Calculated properties

At the MS0 level, YVOSe$_2$ in C2/m, #12 shows a conventional cell volume (20 atoms) of 363.6 Å³ and a volume per atom of 18.18 Å³.
According to r²SCAN, Ca$_4$Ru$_3$SbO$_{14}$ in R$\bar{3}$m, #166 has a conventional cell volume (hexagonal axes, Z = 3) of 805.9 Å³ and a volume per atom of 12.21 Å³.
At the r²SCAN level, BeZn3Te4 in P-4m2 shows a conventional cell volume (Z = 1) of 216.4 Å³ and a volume per atom of 27.05 Å³.
According to r²SCAN, ZrNbGa in P4/nmm, #129 has a conventional cell volume (Z = 2) of 113.4 Å³.
At the PBE+D3(BJ) level, α-cristobalite SiO2 in P41212 shows a conventional cell volume of 165.9 Å³, a number of formula units Z of 4 and a volume per atom of 13.82 Å³.
At the r2SCAN+rVV10 level, C5HN7 in P21/c shows a conventional cell volume of 666.6 Å³ and a number of atoms in the cell of 52.
At the GGA-PBEsol level, CdHgSe$_2$ in R3m, #160 shows a conventional cell volume (hexagonal axes) of 342.4 Å³ and a number of formula units Z of 3.
According to PET-OMAD-S+D3(BJ) (machine-learned potential), HfCl$_4$ in I$\bar{4}$2m, #121 has a conventional cell volume (Z = 2) of 288.3 Å³.
At the r2SCAN+D3(BJ) level, TlBi$_2$ in P6/mmm, #191 shows a conventional cell volume of 94.26 Å³, a number of atoms in the cell of 3 and a volume per atom of 31.42 Å³.
According to r²SCAN, Sc$_5$Bi$_3$ in Pnma, #62 has a conventional cell volume (32 atoms) of 790.4 Å³.
At the GGA-PBEsol level, Zr$_4$GaSiC$_2$ in P$\bar{6}$m2, #187 shows a conventional cell volume (Z = 1) of 129.5 Å³.
At the GGA-PBE level, Sc$_3$PbC in Pm$\bar{3}$m, #221 shows a conventional cell volume of 94.84 Å³ and a number of formula units Z of 1.
According to r²SCAN, zinc-blende ScN in F$\bar{4}$3m, #216 has a conventional cell volume of 115.6 Å³, a number of formula units Z of 4 and a volume per atom of 14.46 Å³.
According to r2SCAN+rVV10, Rh$_2$AlSi$_2$ in P$\bar{3}$m1, #164 has a conventional cell volume of 71.36 Å³, a number of formula units Z of 1 and a volume per atom of 14.27 Å³.
According to MACE-MPA-0 (machine-learned potential), Mg$_4$Pd$_3$AuAl$_2$ in C2, #5 has a conventional cell volume (Z = 2) of 361.3 Å³.
According to r²SCAN, Cu3ZnAl2Si5AsP12 in I-4 has a conventional cell volume of 889.9 Å³, a number of formula units Z of 2 and a volume per atom of 18.54 Å³.
At the GGA-PBEsol level, MgYCu2 in P63/mmc shows a conventional cell volume of 144.5 Å³ and a number of atoms in the cell of 8.
At the r2SCAN+D4 level, AgIF2 in R-3m shows a conventional cell volume (hexagonal axes) of 255.5 Å³ and a number of atoms in the cell of 12.
According to r²SCAN, Ir$_3$Co$_4$ in Imm2, #44 (remark: not the ground state) has a conventional cell volume (Z = 2) of 174.8 Å³.
According to PET-MAD-S 1.6 (machine-learned potential), Ti$_2$PtGe$_2$ in P4/mbm, #127 has a conventional cell volume of 158.6 Å³ and a number of atoms in the cell of 10.
According to GGA-PBE, SiSn in Cm, #8 has a conventional cell volume of 448.6 Å³ and a number of formula units Z of 8.
According to r²SCAN, Rh2O3(II)-type Al$_2$O$_3$ has a conventional cell volume of 166.3 Å³ and a number of atoms in the cell of 20.
At the r2SCAN+rVV10 level, Nb$_2$OTe$_4$Cl$_{10}$ in P$\bar{1}$, #2 shows a conventional cell volume (Z = 1) of 465.0 Å³ and a volume per atom of 27.35 Å³.
At the LDA level, K$_2$GeBr$_4$ in C2/m, #12 shows a conventional cell volume (Z = 2) of 407.9 Å³ and a volume per atom of 29.13 Å³.